First-principles data

Calculations on Pd$_{2}$LaGeSi [I4mm] with SevenNet-l3i5 (machine-learned potential) yield a volume of the unit cell of 191.8 Å³ and a number of atoms in the cell of 10.
Calculations on AuMnSe$_{2}$ [Ibam] with r2SCAN+rVV10 yield a volume of the unit cell of 371.0 Å³, a number of formula units Z of 4 and a volume per atom of 23.19 Å³.
Calculations on GaCo$_{2}$ [Pnma] with DFT-r2SCAN yield a volume of the unit cell (12 atoms) of 143.2 Å³.
Calculations on rock-salt MgS [Fm-3m] with DFT (LDA) yield a volume of the unit cell (8 atoms) of 136.7 Å³.
Calculations on low cristobalite (SiO$_{2}$) with CHGNet 0.3.0 (machine-learned potential) yield a volume of the unit cell of 186.4 Å³ and a number of formula units Z of 4.
With DFT-PBEsol, we obtain for VCsBr$_{6}$ [F$\bar{4}$3m] a volume of the unit cell (Z = 4) of 1111 Å³ and a volume per atom of 34.72 Å³.
Calculations on Sr4La5In5Ta2O24 [P-1] with DFT-r2SCAN yield a volume of the unit cell (Z = 1) of 568.8 Å³ and a volume per atom of 14.22 Å³.
Calculations on orthorhombic ZnSb [Pbca] with DFT (LDA) yield a volume of the unit cell (16 atoms) of 365.8 Å³.